First-principles data

* B2 CoGa (Pm-3m): DFT-LDA volume of the conventional unit cell 22.39 Å³, number of formula units Z 1
* HfSSe (P3m1): DFT-LDA conventional cell volume 65.84 Å³, number of atoms in the cell 3, volume per atom 21.95 Å³
* Nb2SnTe6 (C2/m): DFT-LDA cell volume V (18 atoms) 494.1 Å³, volume per atom 27.45 Å³
* InAl3Ga2N6 (Cm): PET-OMAD-S (machine-learned potential) cell volume V 275.9 Å³, number of formula units Z 2, volume per atom 11.49 Å³
* Sr3GaN3 (P6_3/m): HSE conventional cell volume (14 atoms) 267.5 Å³, volume per atom 19.11 Å³
* ScInO3 (R3c): r²SCAN volume of the conventional unit cell (hexagonal axes) 367.2 Å³, number of formula units Z 6, volume per atom 12.24 Å³
* RbGeCl3 (R-3): r²SCAN cell volume (hexagonal axes) 1114 Å³, number of formula units Z 6, volume per atom 37.12 Å³
* Ta9Ir8AuGa2Si7 (I-4m2): r²SCAN volume of the conventional unit cell 946.1 Å³, number of formula units Z 2
* YCBr (C2/m): r2SCAN+D4 unit cell volume 261.5 Å³, number of atoms in the cell 12, volume per atom 21.79 Å³
* BaSr (Pmmn): PET-OMAD-S (machine-learned potential) unit cell volume 221.1 Å³, number of formula units Z 2
* lead zinc tungstate (I4/m): SevenNet-0 (machine-learned potential) volume of the conventional unit cell (20 atoms) 267.1 Å³, volume per atom 13.35 Å³
* PdPb4 (Ccce): GGA-PBEsol unit-cell volume (20 atoms) 537.4 Å³
* PtNi2In (I-4m2): r²SCAN unit cell volume (8 atoms) 111.9 Å³
* AlGaP2 (P-4m2): GFN1-xTB (tight binding) conventional cell volume 87.70 Å³, number of formula units Z 1
* Y4Ir (Pbcm): r²SCAN cell volume 580.6 Å³, number of formula units Z 4, volume per atom 29.03 Å³
* cooperite (platinum(II) sulfide): B3LYP conventional cell volume (4 atoms) 78.36 Å³
* Pd5PbGa (R3m): GGA-PBEsol unit-cell volume (hexagonal axes, 21 atoms) 342.9 Å³, volume per atom 16.33 Å³
* MgP2H2F10 (P-1): r²SCAN unit cell volume (15 atoms) 172.9 Å³
* La2Rh2Cd (P4/mbm): GGA-PBEsol volume of the conventional unit cell (10 atoms) 223.9 Å³
* ScZnAl2 (P4/mmm): r²SCAN cell volume 67.04 Å³, number of formula units Z 1
* MgSe2 (P6_3/mmc): r²SCAN unit-cell volume (Z = 2) 148.2 Å³, volume per atom 24.70 Å³
* NaY2O2 (I4/mmm): r2SCAN+rVV10 unit cell volume 247.0 Å³, number of formula units Z 2
* Pb7Te6I2 (P1): GGA-PBEsol cell volume 537.9 Å³, number of formula units Z 1
* tungsten mononitride (P6_3mc): GGA-PBEsol unit cell volume 160.0 Å³, number of atoms in the cell 16, volume per atom 10.00 Å³